Simulation summary

[r2SCAN+D4] Bi2Te2Se [C2/m, monoclinic]: volume of the unit cell (10 atoms) = 332.7 Å³, volume per atom = 33.27 Å³
[HSE06] KNbO3 [Amm2]: volume of the unit cell (10 atoms) = 129.5 Å³
[r²SCAN] Nd2Ni2Ga [Immm]: volume of the unit cell = 194.1 Å³, number of formula units Z = 2
[r²SCAN] KMnS2 [I-42d, tetragonal]: volume of the unit cell (16 atoms) = 382.2 Å³